Computed values

formula  space group  functional  remark  result
rock-salt NiO  -  PET-OMat-S (machine-learned potential)  not the ground state  unit-cell volume (8 atoms) 75.45 Å³; volume per atom 9.431 Å³
Si$_6$SnC$_2$Ge$_3$  Fmm2  HSE12s  -  unit cell volume 885.7 Å³; number of formula units Z 4
Zn$_2$SbBr  I-42d  PET-MAD-S 1.6 (machine-learned potential)  -  cell volume 452.8 Å³; number of formula units Z 4
2D layered perovskite Cs$_3$Sb$_2$I$_9$  -  revPBE+D3  -  unit cell volume 641.8 Å³; number of formula units Z 1